* Pa1 Pr2 Rb2 Se6 [C2/m]: r2SCAN+rVV10 shifted to the HSE06 gap static refractive index n(0) 2.18, high-frequency relative permittivity 4.74, n(589 nm) 2.43, double refraction at long wavelengths 0.182, birefringence Δn at 589 nm 0.414, optical absorption edge at 1 μm⁻¹ (direct transitions only) 2.09 eV
* Rh2 Sn1 Sr2 [C2/c]: DFT-r2SCAN C46 3.8 GPa
* Al1 Sc1 Si2 [P-3m1]: DFT-PBEsol lowest Γ-point phonon frequency excluding acoustic modes (imaginary reported as negative) 114.5 cm^-1
* Co2Ni [Pnma]: DFT-r2SCAN Fermi-level density of states 0.84 per eV per atom
* Ag2 In2 S3 Te1 [C2], on the lattice of Ag2Ga2TeS3: HSE12s calculated minimum direct energy gap 1.611 eV
* BaAl4O7 [Pnma], self-trapped hole: DFT-r2SCAN E_trap 1.15 eV, energy level above the valence band maximum 2.72 eV, lattice distortion energy 1.57 eV, activation energy for hopping 0.41 eV
* Sr2ZrHfO6 [Fm-3m], on the lattice of Sr2ZrTiO6: mTASK (remark: doubtful) direction-averaged hole mass mh (harmonic mean) 1.239 m₀
* CuPdAsO6 [P-31c]: DFT-r2SCAN magnetic moment 0.2 μB per atom
* 4H-AlN [P6₃mc], hole transport: HSE06+SOC maximum S²σ/τ at 300 K 14 ×10¹⁰ W/(m K² s), maximum S²σ/τ at 600 K 38 ×10¹⁰ W/(m K² s), maximum S²σ/τ at 900 K 59 ×10¹⁰ W/(m K² s)
* Li1 O24 P6 Sb1 Sn3 [R3]: DFT-r2SCAN principal EFG component Vzz at the Li site 0.00 ×10²¹ V/m², principal EFG component Vzz at the Sb site 0.38 ×10²¹ V/m², asymmetry parameter η of the Sb EFG tensor 0.00, magnitude of the Sb quadrupole coupling constant 5.03 MHz, maximum antimony nuclear quadrupole resonance (NQR) frequency 1.51 MHz
* Hf2GaP [P63/mmc]: DFT-PBEsol second-order elastic constant C33 194.0 GPa, second-order elastic constant C44 108.6 GPa, Voigt-Reuss-Hill Poisson ratio ν_VRH 0.278, polycrystalline longitudinal elastic wave velocity vl 4.583 km s⁻¹, transverse elastic wave velocity in the polycrystal 2.541 km s⁻¹, Debye temperature derived from elastic moduli 318.3 K
* Li2BeI4 [Pnma], (201) surface: r2SCAN+rVV10 specific surface energy 0.2 J/m²
* Ti2VO5 [C2/c]: r2SCAN+U maximum local moment m_max 2.02 μ_B, magnetization 0.00 T, energy of the lowest non-ferromagnetic order relative to the ferromagnetic state -4 meV per magnetic atom
* C1 Fe1 Sc1 [C2/m]: DFT-r2SCAN principal EFG component Vzz at the Sc site 2.33 ×10²¹ V/m², asymmetry parameter η of the Sc EFG tensor 0.24, magnitude of the Sc quadrupole coupling constant 12.4 MHz, maximum scandium nuclear quadrupole resonance (NQR) frequency 2.64 MHz, principal EFG component Vzz at the Fe site -2.71 ×10²¹ V/m², asymmetry parameter η of the Fe EFG tensor 0.88
* Ga2 V6 Zn1 [P-1]: DFT-r2SCAN (remark: metallic, and in good metals electrons carry most of the heat) bulk modulus divided by modulus of rigidity 1.75, longitudinal acoustic velocity 5.59 km s⁻¹, sound velocity vT (shear mode) 3.18 km s⁻¹, average speed of sound 3.53 km s⁻¹, Debye temperature θD 438 K, minimum lattice contribution to the thermal conductivity 1.1 W m⁻¹ K⁻¹
* Ge3 La4 Ru1 [Pmm2]: DFT-r2SCAN magnetic moment 0.0 μB per atom
* F4 In1 Sc1 [C2/c], O on the F site, site 8f at 0.21 0.46 0.69, in the growth that favours it most: r2SCAN with HSE06 band edges formation energy at the VBM for charge state +1 0.80 eV, formation energy at the VBM for charge state -1 1.99 eV
* F6 K1 Np1 Rb2 [P2₁/c]: r2SCAN+U energy above the ground-state hull 48 meV per atom, density 4.43 g cm⁻³
* Ag2 Sc3 Zn4 [C2/m]: DFT-r2SCAN Sc 3d partial density of states at the Fermi level per eV per Sc atom 1.01, Ag 4d partial density of states at the Fermi level per eV per Ag atom 0.054, Zn 3d partial density of states at the Fermi level per eV per Zn atom 0.010
* Mo1 Rh2 V1 [Cmmm]: DFT-r2SCAN Fermi-level density of states 0.80 per eV per atom
* KAgZrS3 [P21/m]: DD-r2SCANH with spin-orbit coupling offset of the lowest direct gap above the band gap computed with DD-r²SCANH 0.11 eV
* PuGa [Pm-3m]: DFT-PBEsol density 12.33 g cm⁻³, average nearest-neighbor distance 3.017 Å, unit cell dimension a 3.483 Å, shortest interatomic distance involving Ga 3.017 Å
* CuAu-type CuInS₂, +3% biaxial strain in the (100) plane: DFT-r2SCAN (remark: doubtful) lowest Γ-point phonon frequency excluding acoustic modes (imaginary reported as negative) 65.91 cm^-1
* Ga1 Pt2 Y2 [C2/c]: DFT-r2SCAN calculated band gap Eg 0.0 eV